r²SCAN+rVV10 gives In2 Se4 Sr1 (Cccm) (at 300 K) a cubic force at classical thermal amplitudes (% of harmonic) of 19, a Γ_4ph as a percentage of Γ_total for heat-carrying phonons of 8 and a percentage contribution of tunneling to thermal conductivity of 6.